Calculated properties

Ge$_3$Sb$_2$O$_9$ (space group P6$_3$/m)
functional: GW (G0W0@r2SCAN)
theoretical band gap: 5.5 eV

amorphous Ge30S50Te20
functional: r2SCAN+rVV10
remark: a learned potential made the glass; its conductivities tend to be high
Cahill-Pohl minimum thermal conductivity at 300 K: 0.31 W/m-K
κ$_{min}$ (Cahill-Pohl, high-T limit): 0.32 W/m-K
longitudinal sound velocity: 2.57 km s⁻¹
transverse sound speed c$_T$: 1.47 km s⁻¹

Ti3Cu2Zn (space group P4/mmm)
functional: DFT (r2SCAN)
total magnetic moment per atom: 0.0 Bohr magnetons per atom

In$_2$SnBi (space group Pmmn)
functional: r2SCAN+rVV10
450 nm reflectance: 82 %
550 nm reflectance: 80 %
633 nm reflectance: 80 %
650 nm reflectance: 80 %